## Mg₃IrPt₂ (P4/mmm)
r²SCAN results
computed band gap with spin-orbit coupling: 0.00 eV

## Ni₈Te (I4/mmm)
r²SCAN results
computed band gap with spin-orbit coupling: 0.00 eV

## Au4Zn8Ga (Pmm2)
r²SCAN results
computed band gap with spin-orbit coupling: 0.00 eV

## NaBa₄Cu₃S₄F₄ (P4̄2m)
HSE results
computed band gap with spin-orbit coupling: 3.03 eV
density: 5.03 g/cm³
energy above competing phases: 31 meV/atom

## Ag6Au5Sn (Immm)
r²SCAN results
computed band gap with spin-orbit coupling: 0.00 eV

## Li₃NpTi₂S₆ (P1̄)
r²SCAN results
computed band gap with spin-orbit coupling: 0.00 eV

## EuMnOTe2 (C2/m)
r²SCAN results
computed band gap with spin-orbit coupling: 0.00 eV

## Sr3Cu2Zn2Sb4 (P-3m1)
r2SCAN+rVV10 results
computed band gap with spin-orbit coupling: 0.00 eV

## Au2Si (Pna21)
r²SCAN results
computed band gap with spin-orbit coupling: 0.00 eV

## SrHfSb₂ (R3m)
HSE results
computed band gap with spin-orbit coupling: 0.00 eV

## HfVAu4 (P4/mmm)
r²SCAN results
computed band gap with spin-orbit coupling: 0.00 eV

## RuCuSb₆ (C2/m)
r2SCAN+rVV10 results
computed band gap with spin-orbit coupling: 0.00 eV

## CaAuZn₂Ga (Imm2)
r²SCAN results
computed band gap with spin-orbit coupling: 0.00 eV

## Ni₂InTe₃ (P3̄m1)
r2SCAN+rVV10 results
computed band gap with spin-orbit coupling: 0.00 eV

## (YₓIn₁₋ₓ)₂O₃ (x = 0.25) (Ia3̄), random alloy
HSE results
computed band gap with spin-orbit coupling: 3.24 eV
computed gap bowing: 0.69 eV

## Ca2InBi3 (C2/c)
r2SCAN+rVV10 results
computed band gap with spin-orbit coupling: 0.00 eV